First-principles data

r2SCAN+rVV10 gives MnBaS₂ (Cmcm) (calculated at 300 K) an upper cut-off frequency enclosing 50% of the integrated spectral thermal conductivity κ(ω) of 54 1/cm and an upper cut-off frequency enclosing 90% of the integrated spectral thermal conductivity κ(ω) of 177 1/cm.